r2SCAN run on Sc5Ni2In4 [Pbam] finished: energy above hull = 0.0 meV/atom, cohesive energy = 4.14 eV/atom, states at Fermi level = 0.48 per eV per atom, unenhanced Sommerfeld coefficient = 12.3 mJ/(mol K²), density = 6.13 g/cm³
PBEsol+DMFT run on NiSnSb [R-3m], (0001) surface plane, thickness t = 7.0 Å finished: electronic heat capacity coefficient γ = 4.278 mJ/(mol K²)
r2SCAN+rVV10 run on SrRhPdBi2 [P21/m] finished: energy above hull = 18 meV/atom, cohesive energy = 4.02 eV/atom, states at Fermi level = 0.57 per eV per atom, unenhanced Sommerfeld coefficient = 6.75 mJ/(mol K²), density = 9.73 g/cm³, formation energy with spin-orbit coupling = -0.519 eV/atom
r2SCAN, quasi-harmonic to first order, at constant pressure, with the electrons' part, if any run on TlRaO3 [Pm-3m] finished: heat capacity at constant pressure at 300 K by r2SCAN = 119.0 J/(mol K)
r2SCAN, harmonic, at constant volume run on Y5N [R-3m] finished: harmonic heat capacity at 298 K by r2SCAN = 140.4 J/(mol K)
r2SCAN run on BaAuGa [P213] finished: vibrational entropy (50 K) = 29.7 J/(mol K), vibrational entropy (100 K) = 66.6 J/(mol K), vibrational entropy (200 K) = 113.1 J/(mol K), vibrational entropy (298 K) = 141.9 J/(mol K), vibrational entropy (600 K) = 193.5 J/(mol K), vibrational entropy (1000 K) = 231.6 J/(mol K)
r2SCAN run on SmScSi [I4/mmm] finished: energy above hull = 0.0 meV/atom, states at Fermi level = 0.52 per eV per atom, unenhanced Sommerfeld coefficient = 3.66 mJ/(mol K²), density = 5.20 g/cm³, net moment without 4f moments = 0.96 μB per formula unit
PBEsol+DMFT run on Ti2Co3Ni2Al3 [P4mm], +1.5% uniaxial strain along [100] finished: electronic heat capacity coefficient γ = 25.28 mJ/(mol K²)
r2SCAN run on CsCd2F6 [P-31m] finished: energy above hull = 93 meV/atom, cohesive energy = 3.16 eV/atom, states at Fermi level = 0.48 per eV per atom, unenhanced Sommerfeld coefficient = 10.17 mJ/(mol K²), density = 4.11 g/cm³
r2SCAN, quasi-harmonic to first order, at constant pressure, with the electrons' part, if any run on FeCo10B3 [Fm-3m] finished: heat capacity at constant pressure at 300 K by r2SCAN = 311 J/(mol K)
PBEsol+DMFT run on Ta2WMoN4 [P3m1] finished: electronic heat capacity coefficient γ = 6.744 mJ/(mol K²)
r2SCAN+DMFT at 600 K with a fixed double counting run on LaCo2B2 [I4/mmm], double counting: fixed, bands: r2scan, kelvin: 600 finished: magnetic ions' share of the states at the poorer edge of the gap by DMFT, taken as 0 if there is no gap or a wide band sets it = 0.00 %, electronic heat capacity coefficient by DMFT = 5 mJ/(mol K²)
r2SCAN run on Sr2Pd3Ag4 [Fmmm] finished: energy above hull = 26 meV/atom, cohesive energy = 3.42 eV/atom, states at Fermi level = 0.30 per eV per atom, unenhanced Sommerfeld coefficient = 6.30 mJ/(mol K²), density = 8.38 g/cm³
r2SCAN run on bromellite (BeO) finished: mean linear thermal expansion coefficient at 300 K = 4.553 10⁻⁶/K, mean Grüneisen parameter at 300 K = 0.977, heat capacity at constant pressure at 300 K = 25.72 J/(mol K), entropy at 298.15 K = 13.826 J/(mol K); vs experiment: linear thermal expansion coefficient 8 10⁻⁶/K (ceramic, typical value), Grüneisen parameter 1.19 (298 K), heat capacity 26.2 J/(mol K) (ceramic, 99.5% purity), standard entropy 3.37 cal/(mol K) (bromellite, 298 K)
r2SCAN run on brannerite-type CdV2O6 finished: vibrational entropy (50 K) = 12.6 J/(mol K), vibrational entropy (100 K) = 45.0 J/(mol K), vibrational entropy (200 K) = 114.3 J/(mol K), vibrational entropy (298 K) = 173.7 J/(mol K), vibrational entropy (600 K) = 305.1 J/(mol K), vibrational entropy (1000 K) = 413.1 J/(mol K)
r2SCAN run on CaAl2C2 [P-3m1] finished: isochoric heat capacity (50 K) = 4.5 J/(mol K), isochoric heat capacity (100 K) = 25.5 J/(mol K), isochoric heat capacity (200 K) = 66.0 J/(mol K), isochoric heat capacity (298 K) = 89.5 J/(mol K), isochoric heat capacity (600 K) = 114.0 J/(mol K), isochoric heat capacity (1000 K) = 120.5 J/(mol K)
PBEsol+DMFT run on Hf3VFe8 [R3m] finished: electronic heat capacity coefficient γ = 138.2 mJ/(mol K²)
r2SCAN+rVV10 run on Na2PuHf2Se6 [C2/m] finished: energy above hull = 37 meV/atom, cohesive energy = 4.82 eV/atom, states at Fermi level = 0.35 per eV per atom, unenhanced Sommerfeld coefficient = 9.0 mJ/(mol K²), density = 6.68 g/cm³, formation energy with spin-orbit coupling = -1.573 eV/atom
r2SCAN run on YCo2B2 [I4/mmm] finished: energy above hull = 0.0 meV/atom, cohesive energy = 5.72 eV/atom, states at Fermi level = 0.30 per eV per atom, unenhanced Sommerfeld coefficient = 3.50 mJ/(mol K²), density = 6.45 g/cm³
PET-MAD, harmonic, on a structure that the potential relaxed and DFT didn't run on BaZnPtTe3 [Cmc21] finished: ratio of the lowest phonon gap's upper edge to its lower (1 if there is no gap) by a learned potential = 1, zero-point energy by a learned potential = 20.3 meV per atom, vibrational entropy at 298 K by a learned potential = 265.2 J/(mol K)
r2SCAN run on SrAu6Si [R-3m] finished: energy above hull = 57 meV/atom, cohesive energy = 3.70 eV/atom, states at Fermi level = 0.38 per eV per atom, unenhanced Sommerfeld coefficient = 7.20 mJ/(mol K²), density = 12.49 g/cm³, formation energy with spin-orbit coupling = -0.326 eV/atom
r2SCAN run on Ca4Mg3Al [P4/mmm] finished: energy above hull = 43 meV/atom, cohesive energy = 2.25 eV/atom, states at Fermi level = 0.65 per eV per atom, unenhanced Sommerfeld coefficient = 12.32 mJ/(mol K²), density = 1.82 g/cm³
PBEsol+DMFT run on Co2Cu3Al4 [Pmmm] finished: electronic heat capacity coefficient γ = 89.676 mJ/(mol K²)
r2SCAN+rVV10 run on amorphous SiH (atomic ratio Si:H = 73:27, ρ = 2.288 g/cm³) (remark: a learned potential made the glass) finished: vibrational entropy at 300 K = 2.01 k_B per atom, zero-point energy = 100 meV/atom